Simulation summary

When the (110) face of MgIn3 (space group Pm-3m) is calculated with r²SCAN+rVV10, the surface energy γ is 0.63 J/m².
We ran SCAN+rVV10 on the (11-20) surface of KNaCu2Te2 (space group P-3m1) (6.6 Å film) (remark: doubtful: it includes the strain energy of another functional's geometry) and found that its surface energy γ is 0.51 J/m².
When the (310) face of KAuSe2 (space group P4/mbm) is calculated with r²SCAN+rVV10 (remark: may be polar), the surface energy γ is 0.43 J/m².
We ran r²SCAN+rVV10 on the (101) face of Y2ZnSe4 (space group Pnma) and found that its surface energy γ is 0.67 J/m².
We ran r²SCAN+rVV10 on the (211) face of CoN (space group F-43m) and found that its surface energy γ is 2.15 J/m².
When the (11-22) surface of BaMg2Cl6 (space group P-31m) is calculated with r2SCAN meta-GGA, the surface energy γ is 0.30 J/m².
We ran PET-OMat-S (machine-learned potential) on the (010) face of CdZn4Se3Te2 (space group Imm2) (slab thickness = 4.2 Å) and found that its surface energy γ is 0.20 J/m².
When the (10-10) face of Zr2InN (space group P63/mmc) is calculated with r2SCAN meta-GGA, the surface energy γ is 1.47 J/m².
When the (015) face of W2MnB4 (space group Immm) is calculated with r2SCAN meta-GGA, the surface energy γ is 2.11 J/m².
When the (010) face of HfTiNiSi3 (space group Amm2) (slab thickness = 7.4 Å) is calculated with optB86b-vdW (remark: doubtful: it includes the strain energy of another functional's geometry), the surface energy γ is 1.95 J/m².
We ran r2SCAN meta-GGA on the (110) face of Zn3CrN4 (space group Pmn21) (without spin polarization) and found that its surface energy γ is 1.09 J/m².
When the (221) face of L12 Pt3Pb (space group Pm-3m) is calculated with r2SCAN meta-GGA, the surface energy γ is 1.13 J/m².
We ran DFT (PBEsol) on the (010) face of Rb2NaMnO4 (space group P21/m) (slab thickness = 8.9 Å) and found that its surface energy γ is 0.40 J/m².
When the (010) face of W2CoB2 (space group Immm) (without spin polarization) is calculated with r2SCAN meta-GGA, the surface energy γ is 3.51 J/m².
When the (001) face of VO(S2O7)(SO4) (space group P-1) (top layer O, then 2 O) is calculated with r²SCAN+rVV10 (remark: The electron affinity lies outside the usual range, so it may be wrong), the surface energy γ is 0.12 J/m².
We ran r²SCAN+rVV10 on the (11-20) surface of Si6O9N2 (space group R-3c) and found that its surface energy γ is 1.80 J/m².
We ran r²SCAN+rVV10 on the (100) face of Li3NbS4 (space group I-43m) and found that its surface energy γ is 0.36 J/m².
We ran r2SCAN meta-GGA on the (100) face of yttrium aluminum garnet (Y3Al5O12) and found that its surface energy γ is 1.83 J/m².
When the (100) surface of rock-salt ZnO (space group Fm-3m) is calculated with r2SCAN meta-GGA, the surface energy γ is 0.85 J/m².
When the (100) face of LiCd2InTe4 (space group I-4) is calculated with r2SCAN meta-GGA, the surface energy γ is 0.52 J/m².
When the (011) face of KVO2(TeO4)·H2O (space group P21/c) is calculated with r2SCAN meta-GGA, the surface energy γ is 0.30 J/m².
We ran r2SCAN meta-GGA on the (100) face of TbNiC2 (space group Amm2) (without spin polarization) and found that its surface energy γ is 1.90 J/m².
When the (01-12) face of dolomite-type CaSn(BO3)2 is calculated with r2SCAN meta-GGA, the surface energy γ is 0.94 J/m².
We ran r2SCAN meta-GGA on the (11-22) face of LaTiSbO6 (space group P312) and found that its surface energy γ is 1.04 J/m².